Computed values

| compound | symmetry | functional | remark | basal-plane resistivity due to electron-phonon scattering at 300 K [μΩ-cm] | phonon-limited resistivity along the c axis at 300 K [μΩ-cm] | electron-phonon interaction constant lambda | mean free path le of conduction electrons at 300 K [nm] |
|---|---|---|---|---|---|---|---|
| SrZrAg2Zn2 | P-3m1 | r²SCAN | - | 26.68 | 133.6 | 0.497 | 4.620 |
| BaZnGe | P63/mmc | r²SCAN | doubtful | 53.90 | 166.0 | 0.193 | 10.79 |
| Nb4CN | P-3m1 | r²SCAN | - | 25.06 | 19.50 | 0.522 | 5.705 |